r2SCAN+SOC gives n-type carriers in NaCl3 [Pnma] a Seebeck coefficient at 900 K (doping 1e+18 per cm³) of -822 μV/K, a Seebeck coefficient at 900 K (doping 1e+19 per cm³) of -624 μV/K, a Seebeck coefficient at 900 K (doping 1e+20 per cm³) of -425 μV/K and a Seebeck coefficient at 900 K (doping 1e+21 per cm³) of -225 μV/K.

r2SCAN+SOC predicts that holes in Cu2HgSnTe2S2 [C2] (remark: The undoped crystal's own electrons and holes change the coefficient by 10 μV/K or more up to 10¹⁹ per cm³ at 300 K, up to 10²⁰ at 600 K and up to 10²⁰ at 900 K, and the second set's often at heavier doping and lower temperature too. Those values, of which some even have their sign reversed, hang on the gap, and on giving electrons and holes the same relaxation time. r2SCAN usually makes a gap too narrow. HSE06 gives these bands a gap of 0.51 eV) has a Seebeck coefficient at 900 K (doping 1e+18 per cm³) of -85 μV/K, a Seebeck coefficient at 900 K (doping 1e+19 per cm³) of -59 μV/K, a Seebeck coefficient at 900 K (doping 1e+20 per cm³) of 168 μV/K and a Seebeck coefficient at 900 K (doping 1e+21 per cm³) of 146 μV/K.

HSE06+SOC predicts that holes in CdSnAsP [I212121] has a Seebeck coefficient at 900 K (doping 1e+18 per cm³) of 546 μV/K, a Seebeck coefficient at 900 K (doping 1e+19 per cm³) of 447 μV/K, a Seebeck coefficient at 900 K (doping 1e+20 per cm³) of 262 μV/K and a Seebeck coefficient at 900 K (doping 1e+21 per cm³) of 115 μV/K.

r2SCAN+SOC gives holes in Li5Pt2H9 [I4/mcm] (remark: The undoped crystal's own electrons and holes change the coefficient by 10 μV/K or more up to 10¹⁹ per cm³ at 300 K, up to 10²⁰ at 600 K and up to 10²⁰ at 900 K, and the second set's often at heavier doping and lower temperature too. Those values, of which some even have their sign reversed, hang on the gap, and on giving electrons and holes the same relaxation time. r2SCAN usually makes a gap too narrow. HSE06 gives these bands a gap of 0.78 eV) a Seebeck coefficient at 900 K (doping 1e+18 per cm³) of -104 μV/K, a Seebeck coefficient at 900 K (doping 1e+19 per cm³) of -82 μV/K, a Seebeck coefficient at 900 K (doping 1e+20 per cm³) of 127 μV/K and a Seebeck coefficient at 900 K (doping 1e+21 per cm³) of 102 μV/K.

r2SCAN+SOC predicts that holes in RaF2 [Fm-3m] (remark: The holes are so heavy that they may hop rather than move in bands, which the calculation assumes) has a Seebeck coefficient at 900 K (doping 1e+18 per cm³) of 913 μV/K, a Seebeck coefficient at 900 K (doping 1e+19 per cm³) of 715 μV/K, a Seebeck coefficient at 900 K (doping 1e+20 per cm³) of 516 μV/K and a Seebeck coefficient at 900 K (doping 1e+21 per cm³) of 318 μV/K.

r2SCAN+SOC predicts that n-type carriers in TaS5 [P21/m] (remark: The undoped crystal's own electrons and holes change the coefficient by 10 μV/K or more up to 10²¹ per cm³ at 300 K, up to 10²¹ at 600 K and up to 10²¹ at 900 K, and the second set's often at heavier doping and lower temperature too. Those values hang on the overlap, and on giving electrons and holes the same relaxation time. r2SCAN can close a real gap. HSE06 gives these bands no gap) has a Seebeck coefficient at 900 K (doping 1e+18 per cm³) of -15 μV/K, a Seebeck coefficient at 900 K (doping 1e+19 per cm³) of -15 μV/K, a Seebeck coefficient at 900 K (doping 1e+20 per cm³) of -15 μV/K and a Seebeck coefficient at 900 K (doping 1e+21 per cm³) of -11 μV/K.

r2SCAN+SOC predicts that holes in C6H6CuN5 [Pmmn] has a Seebeck coefficient at 900 K (doping 1e+18 per cm³) of 799 μV/K, a Seebeck coefficient at 900 K (doping 1e+19 per cm³) of 601 μV/K, a Seebeck coefficient at 900 K (doping 1e+20 per cm³) of 402 μV/K and a Seebeck coefficient at 900 K (doping 1e+21 per cm³) of 201 μV/K.

HSE06+SOC predicts that n-type carriers in chalcopyrite BeGeAs2 has a Seebeck coefficient at 900 K (doping 1e+18 per cm³) of -609 μV/K, a Seebeck coefficient at 900 K (doping 1e+19 per cm³) of -415 μV/K, a Seebeck coefficient at 900 K (doping 1e+20 per cm³) of -236 μV/K and a Seebeck coefficient at 900 K (doping 1e+21 per cm³) of -130 μV/K.

HSE06+SOC gives n-type carriers in scheelite-type KIO4 a Seebeck coefficient at 900 K (doping 1e+18 per cm³) of -594 μV/K, a Seebeck coefficient at 900 K (doping 1e+19 per cm³) of -396 μV/K, a Seebeck coefficient at 900 K (doping 1e+20 per cm³) of -207 μV/K and a Seebeck coefficient at 900 K (doping 1e+21 per cm³) of -67 μV/K.

HSE06+SOC gives n-type carriers in Ba2SrCaTe4 [P2/m] a Seebeck coefficient at 900 K (doping 1e+18 per cm³) of -627 μV/K, a Seebeck coefficient at 900 K (doping 1e+19 per cm³) of -430 μV/K, a Seebeck coefficient at 900 K (doping 1e+20 per cm³) of -238 μV/K and a Seebeck coefficient at 900 K (doping 1e+21 per cm³) of -85 μV/K.

HSE06+SOC gives n-type carriers in Bi3GaO6 [Cmc21] a Seebeck coefficient at 900 K (doping 1e+18 per cm³) of -680 μV/K, a Seebeck coefficient at 900 K (doping 1e+19 per cm³) of -482 μV/K, a Seebeck coefficient at 900 K (doping 1e+20 per cm³) of -287 μV/K and a Seebeck coefficient at 900 K (doping 1e+21 per cm³) of -110 μV/K.

HSE06+SOC predicts that n-type carriers in MgGa2Te4 [I-4] has a Seebeck coefficient at 900 K (doping 1e+18 per cm³) of -658 μV/K, a Seebeck coefficient at 900 K (doping 1e+19 per cm³) of -461 μV/K, a Seebeck coefficient at 900 K (doping 1e+20 per cm³) of -275 μV/K and a Seebeck coefficient at 900 K (doping 1e+21 per cm³) of -130 μV/K.